At the hybrid DFT (HSE06) level, Hf₄RhIn [P4/mmm] (remark: without LO-TO splitting) shows a highest phonon wavenumber at q = 0 (without LO–TO splitting) of 173 cm^-1.

At the hybrid DFT (HSE06) level, Ir₂SnSi₂ [I4/mmm] shows a computed band gap Eg of 0.00 eV.

According to hybrid DFT (HSE06), Y₂AuAg₃ [P4mm] has a density of states within about 0.2 eV of the Fermi energy of 0.318 states/eV per atom.

At the DFT (r2SCAN) level, CoRh6Zn [C2/m] shows a shear elastic modulus of 117 GPa, a modulus of elasticity of 303 GPa, a Poisson's ratio ν of 0.29, a theoretical density of 11.5 g/cc, a bulk modulus −V(∂P/∂V) of 243 GPa and an A^U of 0.52.

According to r2SCAN with spin–orbit coupling, AgAuTe [C2/m] (remark: The undoped crystal's own electrons and holes change the coefficient by 10 μV/K or more up to 10²¹ per cm³ at 300 K, up to 10²¹ at 600 K and up to 10²¹ at 900 K, and the second set's often at heavier doping and lower temperature too. Those values hang on the overlap, and on giving electrons and holes the same relaxation time. r2SCAN can close a real gap. HSE06 gives these bands no gap) has an intrinsic conductivity per unit relaxation time (σ/τ) along the best-conducting principal axis at T = 300 K of 100 ×10¹⁸ per Ω m s, an intrinsic conductivity per unit relaxation time (σ/τ) along the best-conducting principal axis at T = 600 K of 100 ×10¹⁸ per Ω m s, an intrinsic conductivity per unit relaxation time (σ/τ) along the best-conducting principal axis at T = 900 K of 110 ×10¹⁸ per Ω m s, an undoped σ/τ along the second-best conducting axis at 300 K of 77 ×10¹⁸ per Ω m s, an undoped σ/τ along the second-best conducting axis at 600 K of 78 ×10¹⁸ per Ω m s and an undoped σ/τ along the second-best conducting axis at 900 K of 79 ×10¹⁸ per Ω m s.

According to DFT (r2SCAN), ordered VGe₀.₅Sn₀.₅ [Pmm2] has a theoretical density of 6.302 g/cc, an average nearest-neighbor distance of 2.603 angstrom, a length of lattice vector a of 2.985 angstrom, a length of lattice vector b of 4.249 angstrom, a cell length c of 12.18 angstrom and a ⟨dNN⟩ (V site, 4-fold coordination) of 2.529 angstrom.

At the DFT (r2SCAN) level, S 2p core electrons in rock-salt CdS (reference: 2H-TaS2, in space group 194) shows a BE relative to the VBM of 160.29 eV, a core-level binding energy shift of -0.52 eV, an initial-state shift of -0.83 eV and a relaxation contribution to the binding energy shift of 0.30 eV.

According to DFT (r2SCAN), a neutral V_Ni center in CaNi₂P₂ [I4/mmm] (nickel-rich environment) has an unrelaxed formation energy E_f of 0.96 eV and a change in net magnetic moment of 0.0 μB.

According to r2SCAN+rVV10, FrGa₃Cl₈ [C2/m] has a computed Eg^dir of 4.47 eV, a computed band gap with SOC of 4.36 eV and a computed direct band gap with SOC of 4.46 eV.

At the DFT (r2SCAN) level, Y₃Ir₃Al [Cmcm] shows a lightness (L*) of 76, a CIELAB red-green coordinate a* of 4, a CIELAB b* of 5 and a chroma (C*ab) of 7.

At the DFT (r2SCAN) level, Ti₂FeNiRh₂Al₂ [P4̄m2] shows a 11 component of the elastic stiffness tensor in Voigt notation of 317 GPa, a 12 component of the elastic stiffness tensor in Voigt notation of 87.9 GPa, a 13 component of the elastic stiffness tensor in Voigt notation of 140 GPa, a 33 component of the elastic stiffness tensor in Voigt notation of 298 GPa, a 44 component of the elastic stiffness tensor in Voigt notation of 111 GPa and a 66 component of the elastic stiffness tensor in Voigt notation of 10.8 GPa.

According to DFT (r2SCAN), FeRh₄IrPt₂ [P2/m] has a magnitude of the Fe spin magnetic moment with spin-orbit coupling of 3.31 μB.

At the r2SCAN+rVV10 level, CuS₂ [C2/m] shows a total magnetic moment per atom of 0.00 Bohr magnetons per atom.

According to DFT (r2SCAN), Cu₂SnO₃ [P1̄] has a shear elastic modulus of 25 GPa and a modulus of elasticity of 68 GPa.

At the r2SCAN with hybrid band edges level, the a-Y₀.₉Si₀.₁O₁.₅₅/single-layer MoS₂ interface (remark: a learned potential made the glass; this method failed its lab check) shows an electron tunneling barrier of 3.695 eV and a hole tunneling barrier of 0.24 eV.

At the hybrid DFT (HSE06) level, CoSb3(PO4)6 [P1] shows a highest Co on-site moment magnitude within atom-centered spheres of 3.19 μB and a highest O on-site moment magnitude within atom-centered spheres of 0.10 μB.

At the SOGGA level, Zn₂HgSe₂Te [Cm] (remark: without LO-TO splitting) shows a highest phonon wavenumber at q = 0 (without LO–TO splitting) of 212 cm^-1.

At the DFT (r2SCAN) level, Mg₂VNi₃Sb₃ [Cc] shows an average Bader charge of Mg of 1.61 e, an average Bader charge of V of 1.12 e, an average Bader charge of Ni of -0.86 e and an average Bader charge of Sb of -0.59 e.

At the r2SCAN+rVV10 and r2SCAN level, ordered SnSe₁.₅S₀.₅ [Pm] (remark: signs depend on the cell's orientation) shows a piezoelectric stress coefficient e11 of -0.03 C/m2, a piezoelectric stress coefficient e12 of 0.00 C/m2, a piezoelectric stress coefficient e13 of 0.00 C/m2, a piezoelectric stress coefficient e15 of 0.00 C/m2, a piezoelectric stress coefficient e24 of -0.08 C/m2 and a piezoelectric stress coefficient e26 of -0.02 C/m2.

According to SevenNet-0+D3(BJ) (machine-learned potential), Cs₂La₂TeSe₃ [P3m1] (biaxial ε∥ = +3%, (112̄0) plane) has an average volume per atom of 38.3 Å^3/atom.

According to r2SCAN+U, Y₂CoRhO₆ [P2₁/c] has a highest polar LO phonon frequency of 666 cm^-1.

At the r2SCAN shifted to the HSE06 gap with spin–orbit coupling level, NaBi3O2(PO4)2 [P1] shows a long-wavelength limit of the optical refractive index n∞ of 2.00, an electronic part of the relative permittivity (εel) of 4.00, an index of refraction n for 589 nm light of 2.06, a Δn(λ → ∞) of 0.060, a birefringence (λ = 589 nm) of 0.068 and a V-number of 24.

At the DFT (r2SCAN) level, Y₂MgAg₄Al₃ [P4̄m2] shows an intraband plasma frequency of 5.31 eV, a vF,rms of 5.94 ×10⁵ m/s, an interconnect figure of merit ρλ of 10.9 ×10⁻¹⁶ Ω m², a lowest free-carrier plasma energy of 4.65 eV, a Drude plasma energy (maximum over directions) of 5.61 eV and a ρλ product along the best axis of 9.51 ×10⁻¹⁶ Ω m².

At the DFT (r2SCAN) level, K₄V₂O₅S₂ [C2/m] shows a minimum V–O interatomic distance of 1.66 angstrom, a minimum V–S interatomic distance of 2.17 angstrom and a minimum K–O interatomic distance of 2.66 angstrom.